DFT results

WSiO4 (space group I4_1md) | r2SCAN meta-GGA | calculated band gap: 0.8 eV
CuPtLa2Si4 (space group Amm2) | r2SCAN meta-GGA (remark: metallic, and in good metals electrons carry most of the heat) | bulk/shear modulus ratio: 1.73 | P-wave velocity V_P: 5.28 km s⁻¹ | shear wave velocity: 3.02 km s⁻¹ | Debye sound velocity v_D: 3.35 km s⁻¹ | θ_D: 372 K | minimum phonon thermal conductivity: 0.88 W/mK